Computed values

1. arsenic oxytrifluoride (AsOF3) [P1, triclinic]: r2SCAN+rVV10 isochoric heat capacity (50 K) 21.0 J/(mol K), isochoric heat capacity (100 K) 43.0 J/(mol K), isochoric heat capacity (200 K) 73.5 J/(mol K), isochoric heat capacity (298 K) 91.5 J/(mol K), isochoric heat capacity (600 K) 113.5 J/(mol K), isochoric heat capacity (1000 K) 120.5 J/(mol K)
2. germanium dioxide (GeO2) [Fddd, orthorhombic]: DFT (PBEsol) mean linear thermal expansion coefficient at 300 K 4.817 10⁻⁶/K, mean Grüneisen parameter at 300 K 0.944, heat capacity at constant pressure at 300 K 52.98 J/(mol K), entropy at 298.15 K 45.66 J/(mol K); vs experiment: GeO2 (amorphous): linear thermal expansion coefficient = 6 10⁻⁶/K; GeO2 (crII, P42/mnm): standard entropy = 39.71 J/(mol K) (298.15 K); GeO2 (phase not stated): heat capacity = 52.1 J/(mol K) (298 K); GeO2 (rutile, P42/mnm): Grüneisen parameter = 1.166 (293 K, thermal, from Hill average bulk modulus, ultrasonic pulse)
3. CuV2Se4 [Fd-3m]: r2SCAN meta-GGA energy above hull 52 meV/atom, cohesive energy 4.11 eV/atom, states at Fermi level 0.61 per eV per atom, unenhanced Sommerfeld coefficient 10.01 mJ/(mol K²), density 5.67 g/cm³
4. Ti<sub>2</sub>In<sub>3</sub>Al<sub>3</sub> [Pmmm, orthorhombic]: PBEsol+DMFT electronic heat capacity coefficient γ 16.520 mJ/(mol K²)
5. scandium(III) telluride (Sc2Te3) [Fddd, orthorhombic]: r2SCAN+rVV10 vibrational entropy (50 K) 28.0 J/(mol K), vibrational entropy (100 K) 77.5 J/(mol K), vibrational entropy (200 K) 150.0 J/(mol K), vibrational entropy (298 K) 197.0 J/(mol K), vibrational entropy (600 K) 282.0 J/(mol K), vibrational entropy (1000 K) 345.5 J/(mol K)
6. Er(SeO3)Cl [Pnma]: r2SCAN meta-GGA isochoric heat capacity (50 K) 34.2 J/(mol K), isochoric heat capacity (100 K) 69.0 J/(mol K), isochoric heat capacity (200 K) 103.2 J/(mol K), isochoric heat capacity (298 K) 120.0 J/(mol K), isochoric heat capacity (600 K) 139.8 J/(mol K), isochoric heat capacity (1000 K) 145.8 J/(mol K)
7. Ti2Te [Pnnm]: r2SCAN meta-GGA energy above hull 68 meV/atom, cohesive energy 4.40 eV/atom, states at Fermi level 0.64 per eV per atom, unenhanced Sommerfeld coefficient 4.53 mJ/(mol K²), density 6.41 g/cm³, formation energy with spin-orbit coupling -0.516 eV/atom
8. YAu<sub>3</sub>Zn<sub>2</sub> [P6<sub>3</sub>/mmc, hexagonal]: r2SCAN meta-GGA energy above hull 10 meV/atom, cohesive energy 3.46 eV/atom, states at Fermi level 0.32 per eV per atom, unenhanced Sommerfeld coefficient 4.50 mJ/(mol K²), density 12.12 g/cm³, formation energy with spin-orbit coupling -0.585 eV/atom
9. CaY2Mg9 [R-3m]: r2SCAN meta-GGA energy above hull 30 meV/atom, cohesive energy 2.22 eV/atom, states at Fermi level 0.72 per eV per atom, unenhanced Sommerfeld coefficient 20.5 mJ/(mol K²), density 2.30 g/cm³
10. sigma-Ta<sub>2</sub>Al: r2SCAN meta-GGA energy above hull 0.0 meV/atom, cohesive energy 6.80 eV/atom, states at Fermi level 0.52 per eV per atom, unenhanced Sommerfeld coefficient 3.69 mJ/(mol K²), density 12.69 g/cm³, formation energy with spin-orbit coupling -0.307 eV/atom; vs experiment: density = 12.774 g/cm³ (X-ray), formation enthalpy = -34.2 kJ/mol (298 K, Knudsen effusion mass spectrometry)
11. CuCoAl<sub>2</sub> [P4/mmm, tetragonal]: PBEsol+DMFT electronic heat capacity coefficient γ 7.344 mJ/(mol K²)
12. Sc<sub>4</sub>AuInC<sub>2</sub> [P-6m2, hexagonal]: r2SCAN meta-GGA energy above hull 61 meV/atom, cohesive energy 5.34 eV/atom, states at Fermi level 0.38 per eV per atom, unenhanced Sommerfeld coefficient 7.20 mJ/(mol K²), density 6.07 g/cm³, formation energy with spin-orbit coupling -0.694 eV/atom
13. FeSc<sub>2</sub>Si<sub>2</sub> [Immm, orthorhombic]: PBEsol+DMFT electronic heat capacity coefficient γ 10.015 mJ/(mol K²)
14. Co2Pt [C2/m]: r2SCAN meta-GGA energy above hull 47 meV/atom, cohesive energy 5.12 eV/atom, states at Fermi level 0.77 per eV per atom, unenhanced Sommerfeld coefficient 5.43 mJ/(mol K²), density 13.74 g/cm³, formation energy with spin-orbit coupling -0.071 eV/atom
15. Y<sub>5</sub>ScIn<sub>6</sub> [Immm, orthorhombic]: r2SCAN meta-GGA energy above hull 29 meV/atom, cohesive energy 3.83 eV/atom, states at Fermi level 0.51 per eV per atom, unenhanced Sommerfeld coefficient 14.5 mJ/(mol K²), density 6.33 g/cm³
16. Sr<sub>5</sub>Al<sub>2</sub>Si<sub>7</sub> [C2/m, monoclinic]: r2SCAN meta-GGA energy above hull 22 meV/atom, cohesive energy 3.93 eV/atom, states at Fermi level 0.31 per eV per atom, unenhanced Sommerfeld coefficient 10.2 mJ/(mol K²), density 3.27 g/cm³
17. CaTaGe [P4/nmm, tetragonal]: r2SCAN meta-GGA energy above hull 72 meV/atom, cohesive energy 5.12 eV/atom, states at Fermi level 0.48 per eV per atom, unenhanced Sommerfeld coefficient 3.39 mJ/(mol K²), density 7.40 g/cm³, formation energy with spin-orbit coupling -0.484 eV/atom
18. Ca8Bi3Sb3 [C2]: r2SCAN+rVV10 energy above hull 15 meV/atom, cohesive energy 3.52 eV/atom, states at Fermi level 0.66 per eV per atom, unenhanced Sommerfeld coefficient 21.8 mJ/(mol K²), density 5.07 g/cm³, formation energy with spin-orbit coupling -1.122 eV/atom
19. tetragonal barium yttrium tantalate (Ba2YTaO6): r2SCAN, harmonic ratio of the lowest phonon gap's upper edge to its lower (1 if there is no gap) by r2SCAN 1.21, zero-point energy by r2SCAN 52.1 meV per atom, vibrational entropy at 298 K by r2SCAN 262 J/(mol K)
20. ScWGe2 (scandium tungsten germanide) [Pbam, no. 55]: PET-OMat, harmonic, at constant volume, on a structure that the potential relaxed and DFT didn't harmonic heat capacity at 298 K by a learned potential 94.0 J/(mol K)
21. Ni<sub>5</sub>In<sub>2</sub>Pb [I4/mmm, tetragonal]: PBEsol+DMFT electronic heat capacity coefficient γ 20.672 mJ/(mol K²)
22. PdCu<sub>3</sub>Ga<sub>8</sub> [Pm-3m, cubic]: r2SCAN meta-GGA energy above hull 0.0 meV/atom, cohesive energy 3.40 eV/atom, states at Fermi level 0.29 per eV per atom, unenhanced Sommerfeld coefficient 8.2 mJ/(mol K²), density 7.30 g/cm³
23. TaPt2B [P-3m1]: PET-MAD, harmonic, at constant volume, on a structure that the potential relaxed and DFT didn't harmonic heat capacity at 298 K by a learned potential 86.4 J/(mol K)
24. AuRhGe2S6 [Pc]: PET-MAD, harmonic, on a structure that the potential relaxed and DFT didn't ratio of the lowest phonon gap's upper edge to its lower (1 if there is no gap) by a learned potential 1.09, zero-point energy by a learned potential 42.6 meV per atom, vibrational entropy at 298 K by a learned potential 294 J/(mol K)